DFT results

LaScTe2 (R3m) / r²SCAN+rVV10 / bulk modulus: 63 GPa
Bi2ReO6 (Aea2, #41) / r2SCAN meta-GGA / mean Bader basin volume (Bi): 18.1 Å³ / mean Bader basin volume (Re): 9.3 Å³ / mean Bader basin volume (O): 12.4 Å³
R-3c FeBO3 (10-14) on a P312 SrGeTeO6 (11-22) substrate / r²SCAN+rVV10 / work of separation: 0.94 J/m² / shortest distance across: 1.87 Å / interface dipole: 0.41 eV
Ag2CdSiTeSe3 (Cm, #8) / HSE06 with independent particles / electronic permittivity by independent particles on HSE06's bands: 6.75 / absorption coefficient at 248 nm on HSE06's bands: 71.48 per μm
YCu2GaGe (P4/nmm) / r2SCAN meta-GGA / electrons per atom (filled shells, Ga 4p): 2.5 / band centre from the Fermi level (filled shells, Ga 4p): -3.26 eV / electrons per atom (filled shells, Ge 4s): 1.4 / band centre from the Fermi level (filled shells, Ge 4s): -9.14 eV / electrons per atom (filled shells, Ge 4p): 3.4 / band centre from the Fermi level (filled shells, Ge 4p): -3.19 eV
Li4Ag2PoTe2 (P-3m1) / r²SCAN+D4 (remark: with spin-orbit coupling) / energy above competing phases: 78 meV/atom
CaAl2SiO6 (Cc, #9), aluminum on the silicon site / r²SCAN with HSE06 band edges (remark: further charges may be stable) / emission width at 300 K (electron capture at charge 0): 0.76 eV
LaMnGe (P4/nmm) / r2SCAN meta-GGA (remark: doubtful: it relaxed to a cell whose proportions differ from the given one's by over 8%) / lowest optical phonon at the zone centre (negative if imaginary): 93.87 cm⁻¹
Ga2TeSeS (Cc, #9) / r²SCAN+rVV10 shifted to the HSE06 gap / computed onset above band gap: 0.14 eV / onset of direct absorption at 10 per μm: 2.50 eV / direct absorption at 589 nm: 6.4 per μm / efficiency of an ideal solar cell 0.5 μm thick by direct absorption: 27.0 %
cubic K2SnCl6 / r²SCAN+rVV10 / elastic constant (C11): 28.9 GPa / elastic constant (C12): 15.3 GPa / elastic constant (C44): 13.5 GPa
rutile SnO2 (P42/mnm), at 5 GPa / GLLB-SC / hole mass (harmonic mean over directions): 1.872 m_e
Mg2Ti3Nb4N9 (Fm-3m, #225) / r2SCAN meta-GGA / density: 6.26 g/cm³ / energy above competing phases: 157 meV/atom / cohesive energy: 6.23 eV/atom / states at Fermi level: 0.43 per eV per atom
Y3CoZn (P-1, #2) / r2SCAN meta-GGA / elastic constant (C45): -3.8 GPa / elastic constant (C46): 0.6 GPa / elastic constant (C56): -2.4 GPa
NaGdTi2O6 (Pmn2_1, #31) / r2SCAN meta-GGA / Curie Weiss temperature: 0.72 K
YMgAlSe4 (Imma, #74), zirconium-on-yttrium substitution, growth conditions most conducive to defect formation / r²SCAN+rVV10 with HSE06 band edges / formation energy with Fermi level at valence band top (charge +1): -1.34 eV / formation energy with Fermi level at valence band top (charge 0): 0.03 eV / formation energy with Fermi level at valence band top (charge -1): 2.12 eV
InGaZnO4 (P2/m, #10), tungsten-on-indium substitution adjacent to a fluorine-on-oxygen substitution, ordered alloy phase / PBE0 / transition level above valence band (+3/+2): 2.81 eV
Hf4Cu2O (Fd-3m) / r2SCAN meta-GGA / states at the Fermi level per eV per atom of its element (Hf 5d): 0.83 / states at the Fermi level per eV per atom of its element (Cu 3d): 0.17 / states at the Fermi level per eV per atom of its element (O 2p): 0.049
NiGa (P6/mmm, #191) / r2SCAN meta-GGA / bulk modulus: 147 GPa
Fe2AlB2 MAB phase, u: 6.5, double counting: fixed, bands: r2scan, kelvin: 600 / r²SCAN+DMFT at 600 K with U = 6.5 eV and a fixed double counting / magnetic ions' share of the states at the poorer edge of the gap by DMFT, taken as 0 if there is no gap or a wide band sets it: 0.00 %
La4GeTeS2 (P2/m, #10) / r²SCAN+rVV10 / interband ε2 (3 eV): 5.8 / interband ε2 (5 eV): 7.7
Sr3Sc2O6 (I4/mmm, #139) / r²SCAN+rVV10 / holes' least distance to the next band, among the states near their edge: 0.12 eV / hole mass in the lightest direction: 0.89 mₑ / distance from the holes' edge to the other spin's: 0.00 eV / holes' distance to the next band at their edge: 0.17 eV
Cr (Im-3m, #229), (110) slab, outermost layer Cr, subsurface Cr / r2SCAN meta-GGA / moment within spheres of topmost atoms (Cr): 3.04 μB
Ca3LaSn2 (Pmc21) / r2SCAN meta-GGA / elastic constant (C11): 66.6 GPa / elastic constant (C12): 24.7 GPa / elastic constant (C13): 30.5 GPa / elastic constant (C22): 75.4 GPa / elastic constant (C23): 26.2 GPa / elastic constant (C33): 46.3 GPa
Ba4O3 (R-3m, #166), (0001) slab, outermost layer Ba, subsurface O / r²SCAN+rVV10 / work function: 3.5 eV